With r2SCAN+U shifted to the HSE06 gap, we obtain for KBe3NiF9 (P-6c2) an onset of direct absorption at 1 per μm of 7.21 eV, a computed onset above band gap of 0.40 eV, an onset of direct absorption at 10 per μm of 8.71 eV, a direct absorption at 589 nm of 0.00 per μm and an efficiency of an ideal solar cell 0.5 μm thick by direct absorption of 0.0 %.
With r2SCAN+rVV10 shifted to the HSE06 gap, we obtain for KC4O3SF9 (P-1) an onset of direct absorption at 1 per μm of 7.79 eV, a computed onset above band gap of 0.20 eV, an onset of direct absorption at 10 per μm of 8.20 eV, a direct absorption at 589 nm of 0.00 per μm and an efficiency of an ideal solar cell 0.5 μm thick by direct absorption of 0.0 %.